First-principles data

| Crystal | Method | Remark | Result |
|---|---|---|---|
| bcc Nb(111)/rhombohedral MnTiO$_{3}$(0001) | r2SCAN+rVV10 with HSE06 band edges | this method failed a lab check: a barrier's change between two metals on one substrate | electron barrier 0.720 eV; hole barrier 2.64 eV |
| monoclinic TaAs$_{2}$(100)/orthorhombic AlInN$_{2}$(010) [wurtzite (10-10)] | r2SCAN+rVV10 with HSE06 band edges | this method failed a lab check: a barrier's change between two metals on one substrate | electron barrier 0.251 eV; hole barrier 2.26 eV |
| ML ZrSe$_{3}$ in contact with Ag(111) | r2SCAN+rVV10 with HSE06 band edges | the sheet didn't stay whole; this method failed a lab check: a barrier's change between two contacts, against spectra | electron barrier 0.32 eV; hole barrier 0.904 eV |
| tetragonal Sn(110)/hexagonal MoTe$_{2}$(0001) | r2SCAN+rVV10 with HSE06 band edges | this method failed a lab check: a barrier's change between two metals on one substrate | electron barrier 0.65 eV; hole barrier 0.56 eV |
| Ag(001) on a corundum-structured Ga$_{2}$O$_{3}$(01$\bar{1}$2) substrate | r2SCAN+rVV10 with HSE06 band edges | - | electron barrier 1.15 eV |
| ML WS$_{2}$ in contact with Ag(100) | r2SCAN+rVV10 with HSE06 band edges | this method failed a lab check: a barrier's change between two contacts, against spectra | electron barrier 0.508 eV; hole barrier 1.558 eV |
| cubic TiRu(110)/rock-salt MgO(100) | r2SCAN+rVV10 with HSE06 band edges | this method failed a lab check: a barrier's change between two metals on one substrate | electron barrier 2.93 eV; hole barrier 3.77 eV |
| CoGa$_{3}$/4H-SiC(000$\bar{1}$) metal-semiconductor junction | r2SCAN with HSE06 band edges | this method failed its lab check | electron barrier 2.52 eV; hole barrier 0.61 eV |
| Ir(111) on a ZrSiO$_{4}$(101) substrate | r2SCAN+rVV10 with HSE06 band edges | - | electron barrier 3.68 eV |
| Fm-3m Co(111) on P-4m2 HgCdTe2(100) [zincblende (110)] | r2SCAN+rVV10 with HSE06 band edges | this method failed a lab check: a barrier's change between two metals on one substrate | electron barrier -0.46 eV; hole barrier 0.89 eV |
| cubic Co$_{2}$MnSi(110)/perovskite YScO$_{3}$(100) | r2SCAN+rVV10 with HSE06 band edges | this method failed a lab check: a barrier's change between two metals on one substrate | electron barrier 2.77 eV; hole barrier 3.53 eV |
| Ni$_{2}$Ga$_{3}$/GaAs(100) metal-semiconductor junction | r2SCAN with HSE06 band edges | this method failed its lab check | electron barrier 0.65 eV; hole barrier 0.57 eV |